Calculated properties

Within r2SCAN, Zr5TiSn2 (space group I4/mmm, tetragonal) is found to have a cell volume of 345.7 Å³ and a number of atoms in the cell of 16.
LaSiAsO6 (space group P-6c2) was studied in r2SCAN, where its volume of the unit cell equals 209.5 Å³ and its number of atoms in the cell equals 18.
potassium metathiosilicate (space group C2/m, monoclinic) was studied in r2SCAN+rVV10, where its unit cell volume (24 atoms) equals 636.0 Å³.
SrCuP (space group P-6m2, hexagonal) was studied in rMS-RPBEl, where its volume of the conventional unit cell equals 63.98 Å³, its number of atoms in the cell equals 3 and its volume per atom equals 21.33 Å³.
RaThBr6 (space group C2/c, monoclinic) was studied in r2SCAN+rVV10, where its unit cell volume equals 1195 Å³ and its number of atoms in the cell equals 32.
WNiB (space group P-62m, hexagonal) was studied in r2SCAN, where its unit cell volume (Z = 3) equals 92.43 Å³.
Ba3Al2Ge3 (space group Cmcm, orthorhombic) was studied in r2SCAN, where its cell volume V (Z = 4) equals 928.3 Å³ and its volume per atom equals 29.01 Å³.
Within PET-OMat-S (machine-learned potential), Zn3SSeTe (space group P3m1) is found to have a cell volume V (6 atoms) of 146.3 Å³.
SbGaCl6 (space group C2, monoclinic) was studied in rev-vdW-DF2, where its unit cell volume (Z = 2) equals 420.4 Å³ and its volume per atom equals 26.28 Å³.
La2CoSnO6 (space group Fm-3m, cubic) was studied in MACE-MPA-0 (machine-learned potential), where its unit cell volume equals 521.6 Å³ and its number of formula units Z equals 4.
Within rigid-ion Morse (force field), titanium orthosilicate (space group I-4, tetragonal) is found to have a cell volume of 240.2 Å³ and a number of formula units Z of 2.
Within PBEsol+D3(BJ), Ag2HgGeTe4 (space group I-42m, tetragonal) is found to have a conventional cell volume of 479.7 Å³ and a number of formula units Z of 2.
PbCdTe2 (space group P-4m2, tetragonal) was studied in PBEsol, where its volume of the unit cell equals 318.8 Å³ and its number of formula units Z equals 2.
Ga3NAs2 (space group P3m1, trigonal) was studied in MACE-MPA-0 (machine-learned potential), where its cell volume equals 117.3 Å³, its number of formula units Z equals 1 and its volume per atom equals 19.55 Å³.
fluorite-type lanthanum dihydride was studied in optB88-vdW, where its unit-cell volume equals 180.4 Å³ and its number of formula units Z equals 4.
Ta2Nb5 (space group C2/m, monoclinic) was studied in SevenNet-0 (machine-learned potential), where its unit cell volume (Z = 2) equals 256.2 Å³.
Y2Zr2GeSi (space group P4mm) was studied in SCAN, where its volume of the conventional unit cell (6 atoms) equals 137.0 Å³ and its volume per atom equals 22.83 Å³.
Within HSE06, Y2Ag2MgGa2 (space group C2/m, monoclinic) is found to have a volume of the conventional unit cell (Z = 2) of 300.1 Å³.
Within PBE, Ta4Nb4As3P5 (space group Pm) is found to have a volume of the conventional unit cell of 265.2 Å³ and a number of atoms in the cell of 16.
Within PET-OMat-S (machine-learned potential), Mn2NiCuSb2 (space group R3m, rhombohedral) is found to have a volume of the conventional unit cell (hexagonal axes, Z = 3) of 326.3 Å³.
Cu3In2Sn3 (space group R-3m, rhombohedral) was studied in r2SCAN, where its unit-cell volume (hexagonal axes) equals 498.1 Å³ and its number of atoms in the cell equals 24.
fcc elemental ruthenium was studied in PBE, where its unit-cell volume equals 55.32 Å³, its number of atoms in the cell equals 4 and its volume per atom equals 13.83 Å³.
Sr2CoTcO6 (space group I4/m, tetragonal) was studied in PBEsol (remark: not the ground state), where its volume of the unit cell (Z = 2) equals 234.8 Å³ and its volume per atom equals 11.74 Å³.
Zn2SiGeSb4 (space group Pc, monoclinic) was studied in LDA, where its volume of the unit cell (16 atoms) equals 429.4 Å³.